Computed values

rhombohedral Sn$_3$HgCs$_2$Br$_8$ [R3m, No. 160] by r²SCAN+rVV10 → energy above the convex hull 137 meV per atom, cohesive energy per atom 2.78 eV/atom, crystal density 4.15 g/cc, ΔE$_f$ with SOC -1.007 eV/atom